orthorhombic UK2Cl5 [Pnma, No. 62] was studied in r²SCAN+U, where its magnetic moment equals 0.38 μ_B/atom. Within r2SCAN meta-GGA, tetragonal Sn2Ca5Sb [I4/mcm, No. 140] is found to have a magnetic moment of 0.00 μ_B/atom. Within r2SCAN meta-GGA, Zr2CrWTa4C8 [P-1] (-1.5% biaxial strain in the (001) plane) is found to have a magnetic moment of 0.13 μ_B/atom. CrI2 [Cmc21] was studied in B1WC, where its magnetic moment equals 1.33 μ_B/atom. Within LAK, cubic Co7Mn [Fm-3m, No. 225] (+2% equibiaxial strain in (001), other strain components zero) is found to have a magnetic moment of 2.00 μ_B/atom. monoclinic MnCr3Hf2 [C2/m, No. 12] was studied in r2SCAN meta-GGA, where its magnetic moment equals 0.01 μ_B/atom. Within r2SCAN meta-GGA, tetragonal PbRuSr2O6 [P4/mmm, No. 123] is found to have a magnetic moment of 0.28 μ_B/atom. monoclinic Ga4BaO7 [C2/c, No. 15] was studied in HSE06 hybrid DFT, where its magnetic moment equals 0.00 μ_B/atom. Within r2SCAN meta-GGA, rhombohedral Rh9Y2Sr [R-3m, No. 166] is found to have a magnetic moment of 0.00 μ_B/atom. tetragonal NiCo5Fe2 [I4/mmm, No. 139] was studied in r2SCAN meta-GGA, where its magnetic moment equals 1.91 μ_B/atom. tetragonal PdFeP [P4/nmm, No. 129] was studied in r2SCAN meta-GGA, where its magnetic moment equals 0.31 μ_B/atom. Within r2SCAN meta-GGA, monoclinic RuCa3O5 [P21/c, No. 14] is found to have a magnetic moment of 0.00 μ_B/atom. Within HSE06 hybrid DFT, cubic GaP is found to have a magnetic moment of 0.00 μ_B/atom. RbKAgF4 [Cmcm] was studied in r2SCAN meta-GGA, where its magnetic moment equals 0.14 μ_B/atom. Within r2SCAN meta-GGA, L21 AlTiZr2 is found to have a magnetic moment of 0.62 μ_B/atom. VPd5 [Cmmm] (-2.4% biaxial strain in the (100) plane) was studied in PBEsol+SOC, where its magnetic moment equals 0.12 μ_B/atom. trigonal TaTi2Sr3O9 [P-3m1, No. 164] was studied in r²SCAN+U, where its magnetic moment equals 0.00 μ_B/atom. Within r2SCAN meta-GGA, cubic InTi6Sb [Pm-3, No. 200] is found to have a magnetic moment of 0.87 μ_B/atom. Li3Ni4Ge2 [P-3m1] was studied in r2SCAN meta-GGA (remark: the magnetic order is undecided), where its magnetic moment equals 0.05 μ_B/atom. Within r2SCAN meta-GGA, a (11-20)-oriented film of CoFe2Mn (roughly 7 angstroms thick) is found to have a magnetic moment of 2.59 μ_B/atom. FeAl2O4 [I41/amd] was studied in r²SCAN+U, where its magnetic moment equals 0.00 μ_B/atom. Within r2SCAN meta-GGA, AgZnCr4S8 [F-43m] is found to have a magnetic moment of 0.79 μ_B/atom. tetragonal FeS [I-4m2, No. 119] was studied in r2SCAN meta-GGA (remark: the magnetic order is undecided), where its magnetic moment equals 0.00 μ_B/atom. Within r²SCAN+U, monoclinic CrCuLiF6 [C2/c, No. 15] is found to have a magnetic moment of 0.22 μ_B/atom. monoclinic TlCl3 [C2/m, No. 12] was studied in r²SCAN+rVV10, where its magnetic moment equals 0.00 μ_B/atom. Li3LaBi2Te2O12 [I41/acd] was studied in r2SCAN meta-GGA, where its magnetic moment equals 0.00 μ_B/atom. Within optB86b-vdW, tetragonal NiCoLaAs2 [I-4m2, No. 119] ([001] axis strained uniaxially by -2%) is found to have a magnetic moment of 0.10 μ_B/atom. Within HSE06 hybrid DFT, monoclinic Sn2Eu3Se2Te3 [C2/m, No. 12] (lattice fixed to that of Cd3Sn2Se2Te3) is found to have a magnetic moment of 2.10 μ_B/atom. Within r2SCAN meta-GGA, orthorhombic CoMn2Po3 [Cmc21, No. 36] is found to have a magnetic moment of 0.00 μ_B/atom. Within r2SCAN meta-GGA, orthorhombic In3LaO6 [Cmcm, No. 63] is found to have a magnetic moment of 0.00 μ_B/atom. tetragonal IrRuSnO6 [P42nm, No. 102] was studied in r2SCAN meta-GGA, where its magnetic moment equals 0.11 μ_B/atom. L21 GaHfNi2 was studied in r²SCANh, where its magnetic moment equals 0.12 μ_B/atom.